Simulation summary

Within r2SCAN+rVV10 shifted to the HSE06 gap, C8H11Br3Ti (space group P-1) is found to have a refractive index at 589 nm in a direction 48° from the a axis of 1.90, a refractive index at 589 nm in a direction 6° from the b axis of 1.94 and a n(589 nm) at 39° from c of 1.94.